Calculated properties

| Compound | Symmetry | Case | Functional | Remark | Result |
|---|---|---|---|---|---|
| ZnTiCl$_6$ | Fm$\bar{3}$m | - | r2SCAN meta-GGA | - | frequency of the lowest Γ-point optical mode (negative values denote imaginary frequencies) -69.72 cm⁻¹ |
| Rb$_3$NbTe$_3$Se | R3m | - | HSE06 hybrid DFT | - | theoretical E$_g$ (direct) 1.85 eV; theoretical band gap including spin-orbit coupling 1.73 eV; theoretical E$_g$^dir (with SOC) 1.73 eV |
| Pt$_5$Au | P4/mmm | - | r2SCAN meta-GGA | - | ε′(633 nm) -20; ε$_2$ at 633 nm 21 |
| Al$_7$BN$_8$ | Cm | - | r2SCAN+rVV10 | - | theoretical E$_g$ 4.31 eV |
| Rb3RhF7 | Cm | - | r2SCAN shifted to the HSE06 gap | - | theoretical absorption edge offset above E$_g$ 0.06 eV; direct absorption edge (α = 10 μm⁻¹) 5.42 eV; direct optical absorption coefficient α at λ = 589 nm 0.00 per μm; maximum theoretical PV efficiency for a 0.5-micrometer-thick absorber (direct absorption only) 4.5 % |
| perovskite KMgF3 | Pm-3m | interstitial Mg, in the growth that favours it most | r2SCAN with HSE06 band edges | further charges may be stable | defect formation energy at the valence band maximum (q = +2) -8.54 eV; defect formation energy at the valence band maximum (q = +1) -1.22 eV; defect formation energy at the valence band maximum (q = 0) 7.43 eV |
| Ti$_8$Nb$_2$Ir | C2/m | - | r2SCAN meta-GGA | - | slope of ln(magnetic moment) vs. ln(volume) 5.62 |
| Ba$_2$Pd$_2$Bi$_3$ | Cmcm | - | r2SCAN+rVV10 | - | principal component of the electric field gradient at the palladium site 2.84 ×10²¹ V/m²; asymmetry parameter of the electric field gradient at Pd 0.12; Pd quadrupolar coupling constant C$_Q$ (absolute value) 45.3 MHz; highest-frequency Pd NQR line 13.6 MHz |
| Ti$_4$AlC$_2$Bi | P$\bar{6}$m2 | - | r2SCAN meta-GGA | - | hyperbolic bandwidth 0.00 eV; average interband dielectric loss factor ε″ over the 800–2500 nm band 35 |
| Ir$_8$Li$_3$ZnGe$_4$ | I4/mmm | using the Co$_8$Li$_3$ZnGe$_4$ cell parameters | HSE06 hybrid DFT | - | theoretical E$_g$ 0.00 eV |
| SrMgSi | Pnma | - | DFT (PBEsol) | - | average volume per atom 24.7 Å³/atom |
| CsCuCl3 | P6122 | - | r2SCAN+rVV10 | - | elastic constant C$_{11}$ 34.8 GPa; elastic constant C$_{12}$ 12.3 GPa; elastic constant C$_{13}$ 8.0 GPa; elastic constant C$_{33}$ 49.4 GPa; elastic constant C$_{44}$ 7.4 GPa |
| Al$_2$VO$_5$ | Cmcm | - | r2SCAN meta-GGA | the magnetic order is undecided | maximum on-site magnetic moment 0.78 Bohr magnetons; magnetisation μ$_{0M}$ 0.15 T; energy of the lowest non-ferromagnetic order relative to the ferromagnetic state 1 meV per magnetic atom |
| germanium (Ge) | - | Sb on a lattice site paired with Si on a lattice site | HSE06 hybrid DFT | shallow levels aren't counted | charge state stable across the entire band gap 1 e |
| Ti$_2$PdZn$_3$ | Fmmm | - | r2SCAN meta-GGA | - | G 45.3 GPa; elastic modulus (E) 121 GPa; Poisson's ratio ν 0.33; density 7.43 g/cm3; inverse volume compressibility 116 GPa; universal anisotropy index A^U 1.6 |
| Ti$_2$NbV$_2$Fe | C2/m | biaxially strained by -4.5% in the (100) plane | r2SCAN meta-GGA | - | theoretical E$_g$ 0.00 eV |
| SnP2Se6 | R3 | at 600 K | r2SCAN+rVV10 | - | median phonon group velocity (heat-carrying modes, minimum-κ direction) 1.1 km/s; median τ of heat-carrying phonons along the direction of lowest κ 13 ps |
| YbOs$_2$P$_2$ | I4/mmm | - | HSE06 hybrid DFT | - | theoretical E$_g$ 0.00 eV |
| germanium ditelluride (GeTe$_2$) | Pbcn | strained +2.25% in shear between [100] and [001] | DFT-LDA | - | elastic strain energy 0.979 meV atom⁻¹; shear stress τ 0.505 GPa |
| CuAlSi2As4 | Pmn21 | - | r2SCAN meta-GGA | - | density 4.40 g/cm3; formation energy with respect to competing phases 28 meV atom⁻¹; atomization energy per atom 3.75 eV/atom |
| GeTe$_3$ | P4/mmm | - | AM05 | doubtful: the k-mesh, or the interpolation on it, may be too coarse | density of electronic states g(E) within roughly 0.2 eV on either side of the Fermi level 0.382 states/eV per atom; avg. Fermi velocity v$_F$ 11.66 10⁵ m/s |
| La$_4$CuSi$_3$ | Pmm2 | - | r2SCAN meta-GGA | - | magnetisation μ$_{0M}$ 0.001 T; spin polarisation at the Fermi level 33 % |
| Sc$_4$Pd$_2$PtAg | R$\bar{3}$m | - | r2SCAN meta-GGA | - | bulk modulus B$_0$ 118 GPa |
| Ti$_2$NbSnN | Cmcm | - | r2SCAN meta-GGA | - | tin 5p occupation number per atom 3.0; DOS-weighted average of E − E$_F$ over occupied Sn 5p states -3.49 eV; nitrogen 2p occupation number per atom 4.1; DOS-weighted average of E − E$_F$ over occupied N 2p states -5.79 eV |